Calculated properties

r2SCAN run on orthorhombic Pd3Ag2Au3 (No. 71) finished: (ρλ)_max (worst transport axis) = 19.0 ×10⁻¹⁶ Ω m²
r²SCAN+rVV10 run on hexagonal Ti2AlC (0001)/trigonal MgO2H2 (0001) (remark: this method failed a lab check: work of separation) finished: work of interfacial separation = 3.15 J m⁻²
HSE06 run on monoclinic AcSbBr6 (No. 12) finished: calculated E_gap = 3.24 eV
r2SCAN run on monoclinic Sr3PdIrO6 (No. 15) finished: magnetic transition temperature from mean-field theory (MFT) = 15 K, Curie-Weiss temperature θCW = -11 K, spin wave (SW) bandwidth WSW = 9.3 meV, maximum magnon velocity = 5.8 km/s
r²SCAN+U+rVV10 run on Cs3CuCd2Cl9 (C2/m) finished: energy above the convex hull = 19 meV atom⁻¹, D_calc = 4.12 g/cm^3
r²SCAN+D3(BJ) run on triclinic As2OSeS (No. 1), (010) plane strained biaxially by -1.6% finished: ΔE vs. the undeformed cell = 1.336 meV atom⁻¹, mean in-plane normal stress in the tension-positive convention = -0.654 GPa
r2SCAN run on Li2MgZnCl6 (R3) finished: minimum zinc–chlorine bond distance d_min = 2.42 Å, minimum lithium–chlorine bond distance d_min = 2.47 Å, minimum magnesium–chlorine bond distance d_min = 2.47 Å
r²SCAN+rVV10 run on tetragonal RbLi2SbS4 (No. 121) finished: calculated smallest direct band-gap energy Eg,dir = 2.54 eV, calculated band gap in the presence of spin-orbit coupling = 2.54 eV
r²SCAN + SOC run on chalcopyrite copper aluminum selenide, p-type conduction finished: thermopower S with 1e+18 carriers/cm³ at 900 K = 763 μV/K, thermopower S with 1e+19 carriers/cm³ at 900 K = 566 μV/K, thermopower S with 1e+20 carriers/cm³ at 900 K = 371 μV/K, thermopower S with 1e+21 carriers/cm³ at 900 K = 196 μV/K
r2SCAN run on Cu2HgSnSe3S (Cm) finished: D_calc = 6.231 g/cm^3, average nearest-neighbor distance = 2.400 Å, a-axis lattice constant = 8.189 Å, lattice parameter b = 8.205 Å, c-axis length = 6.980 Å, conventional-cell β = 125.6 degrees
PET-OMat-S (machine-learned potential) run on tetragonal Au5CuBi (No. 123), nickel substitutional on copper, on 1 of 4 sublattice sites finished: substitution energy E_sub = 0.46 eV
r2SCAN run on orthorhombic HoNiGe3 (No. 65) finished: SC gap with 4f magnetism ignored = 0.088 meV, London penetration depth in the absence of 4f moments = 56 nm, superconducting coherence length without 4f magnetic moments = 1200 nm, Sommerfeld constant γ including the electron-phonon factor (1 + λ) = 4.0 mJ/(K² mol of formula units), density of states at the Fermi level for both spins = 0.24 per eV per atom, ħω_p = 4.2 eV